| compound | space group | theory | result |
|---|---|---|---|
| LaMgAu2Ga2 | P-3m1, #164 | r2SCAN | V_zz(La) -3.39 ×10²¹ V/m²; La-site field-gradient asymmetry parameter 0.00; La NQCC (absolute value) 16.9 MHz; highest NQR transition frequency for La 3.61 MHz; V_zz(Mg) 0.29 ×10²¹ V/m²; Mg-site field-gradient asymmetry parameter 0.00 |
| Sr8AgBi5 | I-4, #82 | r2SCAN+rVV10 | V_zz(Ag) -1.53 ×10²¹ V/m²; Ag-site field-gradient asymmetry parameter 0.00 |
| ZrTa2NbB4 | Pmm2, #25 | r2SCAN | V_zz(Zr) -2.30 ×10²¹ V/m²; Zr-site field-gradient asymmetry parameter 0.45; Zr NQCC (absolute value) 9.77 MHz; highest NQR transition frequency for Zr 2.83 MHz; V_zz(Nb) 3.88 ×10²¹ V/m²; Nb-site field-gradient asymmetry parameter 0.17 |
| Ag7PaSe6 | R3 | r2SCAN | V_zz(Pa) 12.4 ×10²¹ V/m²; Pa-site field-gradient asymmetry parameter 0.00 |
| Li3PrAs2 | P-3m1 | r2SCAN | V_zz(As) 0.80 ×10²¹ V/m²; As-site field-gradient asymmetry parameter 0.00; As NQCC (absolute value) 6.04 MHz; highest NQR transition frequency for As 3.02 MHz |
| Cr2IrC | R3m, #160 | r2SCAN | V_zz(C) 0.43 ×10²¹ V/m²; C-site field-gradient asymmetry parameter 0.29 |
| ScFe2C2 | Fddd | r2SCAN | V_zz(Sc) -4.93 ×10²¹ V/m²; Sc-site field-gradient asymmetry parameter 0.03; Sc NQCC (absolute value) 26.2 MHz; highest NQR transition frequency for Sc 5.61 MHz; V_zz(Fe) 2.59 ×10²¹ V/m²; Fe-site field-gradient asymmetry parameter 0.39 |
| Ba8BiP4 | C2/m, #12 | r2SCAN+rVV10 | V_zz(Bi) -39.7 ×10²¹ V/m²; Bi-site field-gradient asymmetry parameter 0.11; Bi NQCC (absolute value) 405 MHz; highest NQR transition frequency for Bi 67.4 MHz |
| K2ZrI6 | R-3, #148 | r2SCAN+rVV10 | V_zz(K) 0.75 ×10²¹ V/m²; K-site field-gradient asymmetry parameter 0.00; K NQCC (absolute value) 1.09 MHz; highest NQR transition frequency for K 0.546 MHz; V_zz(Zr) 0.48 ×10²¹ V/m²; Zr-site field-gradient asymmetry parameter 0.00 |
| Ta2MnFe3 | R-3m | r2SCAN | V_zz(Ta) -0.93 ×10²¹ V/m²; Ta-site field-gradient asymmetry parameter 0.00; Ta NQCC (absolute value) 71.4 MHz; highest NQR transition frequency for Ta 15.3 MHz; V_zz(Mn) -3.71 ×10²¹ V/m²; Mn-site field-gradient asymmetry parameter 0.00 |
| LaRhZn11 | C2/m, #12 | r2SCAN | V_zz(La) -9.59 ×10²¹ V/m²; La-site field-gradient asymmetry parameter 0.84; La NQCC (absolute value) 47.8 MHz; highest NQR transition frequency for La 9.46 MHz; V_zz(Rh) -1.57 ×10²¹ V/m²; Rh-site field-gradient asymmetry parameter 0.05 |
| BaBi2O4 | C2/m, #12 | r2SCAN+rVV10 | V_zz(Ba) 9.50 ×10²¹ V/m²; Ba-site field-gradient asymmetry parameter 0.93; Ba NQCC (absolute value) 54.2 MHz; highest NQR transition frequency for Ba 30.8 MHz |
| C11H19ClNNbOSi | P-1 | r2SCAN+rVV10 | V_zz(N) -2.11 ×10²¹ V/m²; N-site field-gradient asymmetry parameter 0.70; N NQCC (absolute value) 1.04 MHz; highest NQR transition frequency for N 0.964 MHz; V_zz(Nb) 13.1 ×10²¹ V/m²; Nb-site field-gradient asymmetry parameter 0.83 |
| SrAg6P2 | P4/mmm, #123 | r2SCAN | V_zz(Sr) 1.11 ×10²¹ V/m²; Sr-site field-gradient asymmetry parameter 0.00; Sr NQCC (absolute value) 8.18 MHz; highest NQR transition frequency for Sr 1.36 MHz; V_zz(P) 8.63 ×10²¹ V/m²; P-site field-gradient asymmetry parameter 0.00 |
| La6Al2O | Fm-3m, #225 | r2SCAN | V_zz(La) -4.66 ×10²¹ V/m²; La-site field-gradient asymmetry parameter 0.00; La NQCC (absolute value) 23.2 MHz; highest NQR transition frequency for La 4.98 MHz; V_zz(Al) 0.00 ×10²¹ V/m²; V_zz(O) 0.00 ×10²¹ V/m² |
| CrSi4P4 | P1, #1 | r2SCAN | V_zz(Cr) 1.33 ×10²¹ V/m²; Cr-site field-gradient asymmetry parameter 0.48; Cr NQCC (absolute value) 4.84 MHz; highest NQR transition frequency for Cr 2.51 MHz |